{"compound": "CuBe4Al", "space_group": "F-43m", "method": "DFT (r2SCAN)", "unit cell volume (24 atoms) [Å³]": 227.5}
{"compound": "cubic Ir3Si", "space_group": "Fm-3m", "method": "DFT (PBEsol)", "unit-cell volume (16 atoms) [Å³]": 224.7, "volume per atom [Å³]": 14.04}
{"compound": "Au2BiCl", "space_group": "R3m", "method": "DFT (PBE)", "unit cell volume (hexagonal axes, Z = 3) [Å³]": 348.7}
{"compound": "tetragonal CeCuOS", "space_group": "P4/nmm", "method": "SevenNet-0 (machine-learned potential)", "conventional cell volume [Å³]": 127.9, "number of atoms in the cell": 8}
{"compound": "monoclinic Sn9Si7", "space_group": "Pm", "method": "DFT (PBEsol)", "cell volume [Å³]": 443.4, "number of formula units Z": 1}
{"compound": "PtZnSn2", "space_group": "P-3m1", "method": "PET-OMAD-S (machine-learned potential)", "cell volume V (4 atoms) [Å³]": 83.02}
{"compound": "orthorhombic Rb2CaMgSb2", "space_group": "Ima2", "method": "hybrid DFT (HSE06)", "volume of the unit cell (Z = 8) [Å³]": 1809}
{"compound": "trigonal In2PAs", "space_group": "P3m1", "method": "revPBE+D3(BJ)", "unit-cell volume [Å³]": 107.3, "number of formula units Z": 1}
{"compound": "Ra2SrI6", "space_group": "Immm", "method": "DFT (r2SCAN)", "unit cell volume [Å³]": 873.4, "number of atoms in the cell": 18}
{"compound": "cubic ScNiLiAl", "space_group": "F-43m", "method": "BEEF-vdW", "volume of the unit cell [Å³]": 237.4, "number of formula units Z": 4, "volume per atom [Å³]": 14.84}
{"compound": "tetragonal BaCa2LaCo", "space_group": "P4/mmm", "method": "DFT (r2SCAN)", "volume of the unit cell [Å³]": 186.4, "number of formula units Z": 1}
{"compound": "Sc2Ni3", "space_group": "Cmce", "method": "SevenNet-0 (machine-learned potential)", "volume of the conventional unit cell (20 atoms) [Å³]": 306.5, "volume per atom [Å³]": 15.33}